Computed values

Crystal, Symmetry, Case, Functional, Surface formation energy [J m⁻²]
TaRhCu, Cmcm, (130) surface, r2SCAN, 2.22